First-principles data

r2SCAN shifted to the HSE06 gap with spin–orbit coupling predicts that Pb4GeTeS4 in R3m has a calculated optical absorption onset relative to Eg of 0.05 eV, a lowest photon energy with direct absorption coefficient α_dir ≥ 10 μm⁻¹ of 1.27 eV, an α_dir(589 nm) of 39 per μm and an ideal solar cell efficiency η (thickness L = 0.5 μm, direct absorption) of 13.8 %. r2SCAN+rVV10 shifted to the HSE06 gap gives NaPuGe₂Br₈ in P2/m a calculated optical absorption onset relative to Eg of 0.41 eV, a lowest photon energy with direct absorption coefficient α_dir ≥ 10 μm⁻¹ of 4.60 eV, an α_dir(589 nm) of 0.00 per μm and an ideal solar cell efficiency η (thickness L = 0.5 μm, direct absorption) of 1.7 %. r2SCAN shifted to the HSE06 gap predicts that Cu₂CdSiSe₃S in Cm has a calculated optical absorption onset relative to Eg of 0.05 eV, a lowest photon energy with direct absorption coefficient α_dir ≥ 10 μm⁻¹ of 2.89 eV, an α_dir(589 nm) of 3.6 per μm and an ideal solar cell efficiency η (thickness L = 0.5 μm, direct absorption) of 27.0 %. r2SCAN shifted to the HSE06 gap gives NaCoSeS in R3m a calculated optical absorption onset relative to Eg of 0.73 eV, a lowest photon energy with direct absorption coefficient α_dir ≥ 10 μm⁻¹ of 2.35 eV, an α_dir(589 nm) of 0.00 per μm and an ideal solar cell efficiency η (thickness L = 0.5 μm, direct absorption) of 10.7 %. r2SCAN+rVV10 shifted to the HSE06 gap predicts that TlBr₅ in Cm has a calculated optical absorption onset relative to Eg of 0.32 eV, a lowest photon energy with direct absorption coefficient α_dir ≥ 10 μm⁻¹ of 3.37 eV, an α_dir(589 nm) of 0.00 per μm and an ideal solar cell efficiency η (thickness L = 0.5 μm, direct absorption) of 5.5 %. r2SCAN+U shifted to the HSE06 gap gives Sr6Co3FeO12 in C2 a calculated optical absorption onset relative to Eg of 0.17 eV, a lowest photon energy with direct absorption coefficient α_dir ≥ 10 μm⁻¹ of 3.00 eV, an α_dir(589 nm) of 0.00 per μm and an ideal solar cell efficiency η (thickness L = 0.5 μm, direct absorption) of 6.0 %. r2SCAN shifted to the HSE06 gap with spin–orbit coupling gives Sr₄BiAsI₂ in P2/m a calculated optical absorption onset relative to Eg of 0.30 eV, a lowest photon energy with direct absorption coefficient α_dir ≥ 10 μm⁻¹ of 2.35 eV, an α_dir(589 nm) of 6.9 per μm and an ideal solar cell efficiency η (thickness L = 0.5 μm, direct absorption) of 26.2 %. r2SCAN shifted to the HSE06 gap with spin–orbit coupling gives Al₂BiAs in I4̄2d a calculated optical absorption onset relative to Eg of 0.17 eV, a lowest photon energy with direct absorption coefficient α_dir ≥ 10 μm⁻¹ of 2.23 eV, an α_dir(589 nm) of 5.5 per μm and an ideal solar cell efficiency η (thickness L = 0.5 μm, direct absorption) of 27.1 %. r2SCAN shifted to the HSE06 gap gives Ba₅Si₂N₆ in P2₁2₁2₁ a calculated optical absorption onset relative to Eg of 0.22 eV, a lowest photon energy with direct absorption coefficient α_dir ≥ 10 μm⁻¹ of 3.25 eV, an α_dir(589 nm) of 0.00 per μm and an ideal solar cell efficiency η (thickness L = 0.5 μm, direct absorption) of 8.6 %. r2SCAN+rVV10 shifted to the HSE06 gap gives RbKAgBi in Amm2 a calculated optical absorption onset relative to Eg of 0.49 eV, a lowest photon energy with direct absorption coefficient α_dir ≥ 10 μm⁻¹ of 2.12 eV, an α_dir(589 nm) of 9.1 per μm and an ideal solar cell efficiency η (thickness L = 0.5 μm, direct absorption) of 18.3 %. r2SCAN+rVV10 shifted to the HSE06 gap predicts that triclinic thallium antimony disulfide has a calculated optical absorption onset relative to Eg of 0.21 eV, a lowest photon energy with direct absorption coefficient α_dir ≥ 10 μm⁻¹ of 2.47 eV, an α_dir(589 nm) of 1.2 per μm and an ideal solar cell efficiency η (thickness L = 0.5 μm, direct absorption) of 19.6 %. r2SCAN shifted to the HSE06 gap gives BaCu₄Te₃ in Cmcm a calculated optical absorption onset relative to Eg of 0.36 eV, a lowest photon energy with direct absorption coefficient α_dir ≥ 10 μm⁻¹ of 2.06 eV, an α_dir(589 nm) of 11 per μm and an ideal solar cell efficiency η (thickness L = 0.5 μm, direct absorption) of 10.8 %. r2SCAN+U+rVV10 shifted to the HSE06 gap predicts that LiFe₂Cl₆ in C2 has a calculated optical absorption onset relative to Eg of 0.07 eV, a lowest photon energy with direct absorption coefficient α_dir ≥ 10 μm⁻¹ of 3.28 eV, an α_dir(589 nm) of 0.90 per μm and an ideal solar cell efficiency η (thickness L = 0.5 μm, direct absorption) of 10.7 %. r2SCAN+U+rVV10 shifted to the HSE06 gap gives AgCoCl₄ in P2/c a calculated optical absorption onset relative to Eg of 0.09 eV, a lowest photon energy with direct absorption coefficient α_dir ≥ 10 μm⁻¹ of 1.57 eV, an α_dir(589 nm) of 7.4 per μm and an ideal solar cell efficiency η (thickness L = 0.5 μm, direct absorption) of 30.4 %. r2SCAN+rVV10 shifted to the HSE06 gap predicts that RbNiPaSe3 in Cmcm has a calculated optical absorption onset relative to Eg of 0.08 eV, a lowest photon energy with direct absorption coefficient α_dir ≥ 10 μm⁻¹ of 1.84 eV, an α_dir(589 nm) of 29 per μm and an ideal solar cell efficiency η (thickness L = 0.5 μm, direct absorption) of 30.6 %. r2SCAN+rVV10 shifted to the HSE06 gap predicts that KIn2Sn2Br7 in Imm2 has a calculated optical absorption onset relative to Eg of 0.00 eV, a lowest photon energy with direct absorption coefficient α_dir ≥ 10 μm⁻¹ of 2.30 eV, an α_dir(589 nm) of 5.3 per μm and an ideal solar cell efficiency η (thickness L = 0.5 μm, direct absorption) of 22.3 %. r2SCAN shifted to the HSE06 gap with spin–orbit coupling gives Cs₄Rb₂BiAs in P6̄m2 a calculated optical absorption onset relative to Eg of 0.34 eV, a lowest photon energy with direct absorption coefficient α_dir ≥ 10 μm⁻¹ of 1.34 eV, an α_dir(589 nm) of 22 per μm and an ideal solar cell efficiency η (thickness L = 0.5 μm, direct absorption) of 2.2 %. r2SCAN shifted to the HSE06 gap with spin–orbit coupling gives FrLiPo in P4/nmm a calculated optical absorption onset relative to Eg of 0.26 eV, a lowest photon energy with direct absorption coefficient α_dir ≥ 10 μm⁻¹ of 2.60 eV, an α_dir(589 nm) of 5.7 per μm and an ideal solar cell efficiency η (thickness L = 0.5 μm, direct absorption) of 25.3 %. r2SCAN shifted to the HSE06 gap gives Cs3Ag2HP4O14 in P-1 a calculated optical absorption onset relative to Eg of 0.00 eV, a lowest photon energy with direct absorption coefficient α_dir ≥ 10 μm⁻¹ of 2.41 eV, an α_dir(589 nm) of 0.00 per μm and an ideal solar cell efficiency η (thickness L = 0.5 μm, direct absorption) of 11.2 %. r2SCAN+rVV10 shifted to the HSE06 gap predicts that C₁₃H₁₃FN₂O₃ in P1̄ has a calculated optical absorption onset relative to Eg of 0.06 eV, a lowest photon energy with direct absorption coefficient α_dir ≥ 10 μm⁻¹ of 3.34 eV, an α_dir(589 nm) of 0.00 per μm and an ideal solar cell efficiency η (thickness L = 0.5 μm, direct absorption) of 2.0 %. r2SCAN+U shifted to the HSE06 gap gives Sr4FeRh2O9 in P321 a calculated optical absorption onset relative to Eg of 0.01 eV, a lowest photon energy with direct absorption coefficient α_dir ≥ 10 μm⁻¹ of 1.94 eV and an ideal solar cell efficiency η (thickness L = 0.5 μm, direct absorption) of 30.1 %. r2SCAN shifted to the HSE06 gap with spin–orbit coupling predicts that BiAuS2 in R-3m has a calculated optical absorption onset relative to Eg of 0.91 eV, a lowest photon energy with direct absorption coefficient α_dir ≥ 10 μm⁻¹ of 2.17 eV, an α_dir(589 nm) of 6.6 per μm and an ideal solar cell efficiency η (thickness L = 0.5 μm, direct absorption) of 10.3 %. r2SCAN+rVV10 shifted to the HSE06 gap predicts that MoTeSe in P3̄m1 has a calculated optical absorption onset relative to Eg of 0.70 eV, a lowest photon energy with direct absorption coefficient α_dir ≥ 10 μm⁻¹ of 1.80 eV, an α_dir(589 nm) of 25 per μm and an ideal solar cell efficiency η (thickness L = 0.5 μm, direct absorption) of 14.0 %. r2SCAN+rVV10 shifted to the HSE06 gap gives KNaNpSe₃ in P2₁/m a calculated optical absorption onset relative to Eg of 0.17 eV, a lowest photon energy with direct absorption coefficient α_dir ≥ 10 μm⁻¹ of 2.61 eV, an α_dir(589 nm) of 2.4 per μm and an ideal solar cell efficiency η (thickness L = 0.5 μm, direct absorption) of 22.4 %.